With r2SCAN, we obtain for the W–BAs(110) interface a γ_int of 2.10 J/m^2.
With r2SCAN, we obtain for a neutral ruthenium-site vacancy (V_Ru) in AlNbRu2 [Fm-3m] (μ_Ru at the Ru-rich limit) an energy of formation with atoms fixed at their unrelaxed positions of 3.08 eV and a change in net magnetisation of 0.0 Bohr magnetons.
Calculations on LaZnAl [Imm2] (+2% biaxial strain in the (001) plane) with PBEsol yield a lowest zone-center optical phonon frequency (negative if imaginary) of 73.24 cm-1.
Calculations on RaThBi2 [R-3m] with r2SCAN+rVV10 yield an energy above the hull (EAH) of 0.0 meV/atom, an E_coh per atom of 4.25 eV atom⁻¹, a ρ_calc of 8.93 g/cm³ and a spin-orbit-corrected formation energy per atom of -0.968 eV atom⁻¹.